{"formula": "PdPtCoV", "sg": "I-4m2", "xc": "SevenNet-l3i5 (machine-learned potential)", "unit cell volume (8 atoms) [Å³]": 108.4}